tetragonal MgFeGa in P4/nmm by DFT-r2SCAN → width of hyperbolic range 0.00 eV, mean interband ε2 from 800 to 2500 nm 32
rhombohedral Bi6WO12 in R-3, strained +1.5% in shear between [1-100] and [11-20] by DFT-PBEsol → lowest optical phonon at the zone centre (negative if imaginary) 66.66 cm⁻¹, mean electronic relative permittivity 7.139, long-wavelength refractive index (mean over directions) 2.672
Tb2Al in Pnma by isotropic Eliashberg theory in r²SCAN → superconducting temperature by isotropic Eliashberg theory 1.3 K
monoclinic NaTl2YF6 in C2/m by DFT-r2SCAN → energy above hull 37 meV/atom, cohesive energy 4.59 eV/atom, density 6.17 g/cm³, formation energy with spin-orbit coupling -3.083 eV/atom
trigonal Sr3P2S8 in P-3m1 by DFT-r2SCAN → mean electron effective mass 0.51 m_e
trigonal MgInGaF6 in P312 by DFT-r2SCAN → shear modulus 15.0 GPa, Young's modulus 40.2 GPa, Poisson ratio 0.34, density 3.80 g/cm³, hydrostatic bulk modulus 38.8 GPa, universal anisotropy index 1.2
orthorhombic ScHfGa3 in Cmcm by DFT-r2SCAN (remark: metallic, and in good metals electrons carry most of the heat) → bulk over shear modulus 1.67, longitudinal sound speed 4.85 km/s, transverse sound speed 2.80 km/s, mean sound speed 3.10 km/s, Debye temperature 354 K, minimum lattice thermal conductivity 0.85 W/(m K)
tetragonal Y3O4At in P4/mmm, fixed La3O4At cell by DFT-HSE06 → mean distance to the nearest neighbour 2.484 Å, mean distance from the Y site to its first shell of neighbours 2.354 Å
cubic MgYAgCu in F-43m by LAK → calculated band gap 0.00 eV
Sr2La3In2TaO12 in P21/c, (001) surface by DFT-r2SCAN → surface energy 0.90 J/m2
orthorhombic Be2SbN3 in Cmc21, at p = 10 GPa by DFT-r2SCAN (remark: without LO-TO splitting) → highest zone-center phonon frequency 816 cm-1
orthorhombic V2FePd6 in Fmmm by DFT-r2SCAN → resistivity times mean free path along worst axis 24.8 ×10⁻¹⁶ Ω m²
tetragonal Ba2Al7Sn in P-4m2 by OFR2 → formation energy -0.31 eV/atom
monoclinic AlSBr in C2/m by HSE06+BSE → binding energy of the lowest direct exciton 0.676 eV, refractive index at 589 nm with excitons 2.144
hexagonal YbZnIn in P63/mmc by DFT-r2SCAN → formation energy -0.48 eV/atom
La(111)–PtSi(011) interface by r²SCAN+rVV10 → spacing 1.90 Å